Simulation summary

## Zr8Al4C11 (R-3m)
DFT-r2SCAN results
unit cell volume (hexagonal axes): 1736 Å³
number of formula units Z: 6